With PET-MAD-S 1.6 (machine-learned potential), we obtain for Ti₂Pt₃ in Immm a cell volume of 154.3 Å³ and a number of atoms in the cell of 10. With PBE, we obtain for LiCuO in Cmcm a unit cell volume (Z = 4) of 158.6 Å³. With BEEF-vdW, we obtain for MoRu₄Co in R3 a conventional cell volume (hexagonal axes) of 246.7 Å³ and a number of atoms in the cell of 18. Calculations on half-Heusler TiPtSn with r2SCAN+D3 yield a conventional cell volume (Z = 4) of 233.6 Å³. With r²SCAN, we obtain for Lu₃GeS₂ in C2/c a unit cell volume (Z = 4) of 502.1 Å³. With r2SCAN+rVV10, we obtain for NpPuBr₆ in C2/m a cell volume (16 atoms) of 572.0 Å³. With r2SCAN+rVV10, we obtain for YInPt₂O₇ in Imma a unit-cell volume (44 atoms) of 510.2 Å³. With PET-OMat-S (machine-learned potential), we obtain for TiHf₂Ga in P4/mmm a cell volume V of 75.23 Å³, a number of formula units Z of 1 and a volume per atom of 18.81 Å³. With SCAN+rVV10, we obtain for CaRu₂GeP in Fmm2 a volume of the unit cell of 333.8 Å³, a number of formula units Z of 4 and a volume per atom of 16.69 Å³. With PBEsol, we obtain for CrCu₄Rh₂Pd in P4̄m2 a conventional cell volume (8 atoms) of 99.87 Å³ and a volume per atom of 12.48 Å³. Calculations on Sn₂H₂Cl₄ in P2₁/c with rVV10 yield a volume of the conventional unit cell of 391.6 Å³ and a number of atoms in the cell of 16. With MACE-MPA-0+D3(BJ) (machine-learned potential), we obtain for LaAuS₂ in Pc a conventional cell volume of 212.5 Å³ and a number of formula units Z of 2.